Simulation summary

Q: What does AM05 give for Zn2GeSiN4 [I-42m] (-2% [001] uniaxial strain)?
A: The total energy per atom referenced to zero strain is 2.711 meV atom⁻¹ and the uniaxial stress (tension positive) is -3.826 GPa.

Q: What does MEAM (force field) give for face-centered cubic nickel (-1.5% [111] uniaxial strain)?
A: The total energy per atom referenced to zero strain is 2.500 meV atom⁻¹ and the uniaxial stress (tension positive) is -4.898 GPa.

Q: What does GFN1-xTB (tight binding) give for GeSiC2 [P-4m2] (ε_biax = +2% in the (001) plane)?
A: The total energy per atom referenced to zero strain is 9.095 meV atom⁻¹ and the average in-plane normal stress (+ tensile, − compressive) is 6.079 GPa.

Q: What does PET-OMAD-S+D3(BJ) (machine-learned potential) give for Cu2CdSnSe3Te [Cm] (ε_biax = -1.5% in the (010) plane)?
A: The total energy per atom referenced to zero strain is 3.252 meV atom⁻¹ and the average in-plane normal stress (+ tensile, − compressive) is -1.448 GPa.

Q: What does optB88-vdW give for TiGeSi2O8 [Immm] (ε_biax = +1.6% in the (001) plane)?
A: The total energy per atom referenced to zero strain is 10.08 meV atom⁻¹ and the average in-plane normal stress (+ tensile, − compressive) is 10.68 GPa.

Q: What does r2SCAN+D3(BJ) give for BiSbSTeSe [Cm] (+1% biaxial strain in the (100) plane)?
A: The total energy per atom referenced to zero strain is 1.340 meV atom⁻¹ and the average in-plane normal stress (+ tensile, − compressive) is 0.714 GPa.

Task: estimate the LDA result for ZnAl2SnN4 [Pm] (+2% biaxial strain in the (001) plane, other dimensions held).
Answer: total energy per atom referenced to zero strain 12.19 meV atom⁻¹ and average in-plane normal stress (+ tensile, − compressive) 8.000 GPa

Task: estimate the WC result for tetragonal barium dioxide [I4/mmm] (strained +1.5% in shear between [001] and [110]).
Answer: total energy per atom referenced to zero strain 0.304 meV atom⁻¹ and τ_shear 0.410 GPa